Simulation summary

With r2SCAN+rVV10 shifted to the HSE06 gap, we obtain for ordered Sr3BiSb0.5P0.5 [P21/c] a n(0) of 2.92, an optical permittivity ε_opt of 8.51, a n(589 nm) of 3.75, an optical anisotropy Δn in the long-wavelength limit of 0.076, an optical birefringence at 589 nm of 0.274 and an E_onset (direct absorption, α = 1/μm) of 1.23 eV.
Calculations on Mg5Al9 [R-3m] with r2SCAN yield a n(Al 3p) per atom summed over filled states of 2.6 and an occupied Al 3p band center relative to the Fermi level of -3.68 eV.
Calculations on SbNS2Cl6 [Immm] with r2SCAN+rVV10 yield a n(Sb 5s) per atom summed over filled states of 1.3, a centre of gravity of the occupied Sb 5s states with respect to the top of the valence band of -10.34 eV, a n(Sb 5p) per atom summed over filled states of 1.4, a centre of gravity of the occupied Sb 5p states with respect to the top of the valence band of -4.12 eV, a n(N 2p) per atom summed over filled states of 3.0 and a centre of gravity of the occupied N 2p states with respect to the top of the valence band of -5.84 eV.
Calculations on Cs2MoBr5I [I4mm] with r2SCAN yield a total magnetic moment per atom of 0.22 Bohr magnetons per atom.
With r2SCAN+U, we obtain for Ca2CoWO6 [R3] a T_N of 20 K, a mean-field ordering temperature of 25 K, a paramagnetic Curie–Weiss temperature of -29 K, a magnon bandwidth of 4.7 meV and a speed of the fastest magnons of 3.2 km s⁻¹.
Calculations on ReMoPSb3 [Cm] with PBEsol yield a mean radius of the first coordination shell around the antimony site of 2.887 Å.
With r2SCAN, we obtain for Mg3PuN4 [P2/c] a m_e* of 1.90 m0.
With r2SCAN+rVV10, we obtain for NbRhS4 [Pmn21] a B/G ratio of 1.98, a speed of longitudinal sound waves of 4.09 km s⁻¹, a transverse elastic wave velocity v_t of 2.24 km s⁻¹, a v_m of 2.50 km s⁻¹, a θ_D of 278 K and a κ_L,min of 0.67 W/m-K.